* beta′-NiLiPO4: r2SCAN+U formation energy -2.26 eV/atom
* NiCo5 [P-62m, hexagonal]: r2SCAN+rVV10 formation energy 0.01 eV/atom
* NaCsGe2H6 [Pm, monoclinic]: DFT-LDA formation energy -0.23 eV/atom
* rhombohedral Al4C3: r2SCAN meta-GGA formation energy -0.22 eV/atom; vs lab value: formation enthalpy -208.8 kJ/mol (298.15 K)